Simulation summary

Within DFT (r2SCAN), Y3Co2Ge3 (Cmcm, #63) is found to have a cell volume of 611.5 Å³, a number of formula units Z of 4 and a volume per atom of 19.11 Å³. Mg2SnO4 (Cmc21, #36) was studied in DFT-PBEsol, where its unit cell volume (28 atoms) equals 299.5 Å³. NbMo4 (C2/m, #12) was studied in DFT (r2SCAN), where its volume of the unit cell (10 atoms) equals 160.8 Å³. Within MACE-MPA-0 (machine-learned potential), Ba3GeO (Pm-3m, #221) is found to have a unit cell volume (Z = 1) of 157.2 Å³. RbKLu2P2O (I4mm) was studied in MACE-MPA-0 (machine-learned potential), where its cell volume (Z = 2) equals 342.2 Å³. Within r2SCAN+D3(BJ), SnPt2Se6 (P-3m1, #164) is found to have a volume of the conventional unit cell of 204.8 Å³ and a number of atoms in the cell of 9. Cu4Zn2Sc2S7 (R3m, #160) was studied in DFT-PBEsol, where its unit cell volume (hexagonal axes) equals 773.6 Å³ and its number of formula units Z equals 3. BaSrCa4F12 (C2/m, #12) was studied in PET-MAD-S 1.6+D3(BJ) (machine-learned potential), where its unit-cell volume (36 atoms) equals 532.1 Å³. PrPt2 (Fd-3m, #227) was studied in DFT-PBE, where its unit-cell volume equals 481.4 Å³ and its number of formula units Z equals 8. Within PET-MAD-S 1.6 (machine-learned potential), ordered GaP0.5As0.5 (P3m1, #156) is found to have a cell volume V of 257.8 Å³ and a number of atoms in the cell of 12. BaRh2Ga (R-3m, #166) was studied in hybrid DFT (HSE06), where its volume of the conventional unit cell (hexagonal axes) equals 285.1 Å³ and its number of formula units Z equals 3. ordered Mg0.5Hg0.5S (R3m, #160) was studied in DFT-PBE, where its cell volume V (hexagonal axes) equals 299.6 Å³ and its number of atoms in the cell equals 12. Ta10AgAu (C2/m, #12) was studied in hybrid DFT (HSE06), where its unit cell volume equals 428.9 Å³, its number of formula units Z equals 2 and its volume per atom equals 17.87 Å³. Within optPBE-vdW, BaRuF6 (R-3m, #166) is found to have a cell volume (hexagonal axes) of 360.7 Å³ and a number of atoms in the cell of 24. Ta2W3Sn (Cmmm, #65) was studied in PET-OMAD-S (machine-learned potential), where its volume of the unit cell equals 202.9 Å³, its number of atoms in the cell equals 12 and its volume per atom equals 16.91 Å³. Within MACE-MPA-0+D3(BJ) (machine-learned potential), GaAlAsSb (P3m1) is found to have a unit cell volume of 102.1 Å³, a number of atoms in the cell of 4 and a volume per atom of 25.53 Å³. Within DFT (r2SCAN), Zr2AuAg (Pmmm, #47) is found to have a unit cell volume of 78.31 Å³ and a number of formula units Z of 1. W2Mo2Ni (P1, #1) was studied in PET-OMat-S (machine-learned potential), where its cell volume equals 75.62 Å³ and its number of atoms in the cell equals 5. Within r2SCAN+rVV10, HgInCl (I4/mmm, #139) is found to have a unit cell volume of 329.5 Å³ and a number of formula units Z of 4. Ni14IrGe (Amm2) was studied in DFT (r2SCAN), where its cell volume (Z = 2) equals 352.3 Å³. Within PET-MAD-S 1.6 (machine-learned potential), Hf2Zr2N3 (C2/m, #12) is found to have a volume of the conventional unit cell (Z = 2) of 190.3 Å³ and a volume per atom of 13.59 Å³. Within DFT (r2SCAN), PbSrZr2O6 (Amm2, #38) is found to have a unit cell volume (Z = 2) of 290.4 Å³ and a volume per atom of 14.52 Å³. Within DFT (r2SCAN), Mn2Fe2Al2Si5 (P-4c2, #116) is found to have a unit-cell volume of 528.9 Å³ and a number of atoms in the cell of 44. LiH2AsO4 (P42cm) was studied in r2SCAN+rVV10, where its cell volume V equals 168.5 Å³ and its number of atoms in the cell equals 16.